Calculated properties

r2SCAN+rVV10 predicts that monoclinic IrNbAlTe5 (C2/m) has a unit cell volume (32 atoms) of 904.6 Å³ and a volume per atom of 28.27 Å³. r²SCAN predicts that monoclinic Cu3Pd4 (C2/m) has a volume of the unit cell (Z = 2) of 190.0 Å³. r²SCAN predicts that monoclinic BeBaSiO4 (Cm) has a cell volume of 191.2 Å³ and a number of formula units Z of 2. r²SCAN gives tetragonal GaZn2LiS4 (I-42m) a cell volume of 314.7 Å³, a number of atoms in the cell of 16 and a volume per atom of 19.67 Å³. r²SCAN gives RaGe (P212121) a unit cell volume of 573.6 Å³, a number of atoms in the cell of 16 and a volume per atom of 35.85 Å³. r²SCAN predicts that trigonal Sc2GeS3 (P-3m1) has a unit cell volume of 111.5 Å³, a number of atoms in the cell of 6 and a volume per atom of 18.58 Å³. GGA-PBE predicts that rock-salt PbSe (Fm-3m) has a cell volume V of 239.7 Å³, a number of atoms in the cell of 8 and a volume per atom of 29.96 Å³. MACE-MPA-0 (machine-learned potential) predicts that monoclinic Ti3Se4 (C2/m) has a cell volume V of 279.1 Å³ and a number of formula units Z of 2.